NaBiTe2 in R-3m, #166 by HSE06 with spin-orbit coupling → theoretical band gap 0.74 eV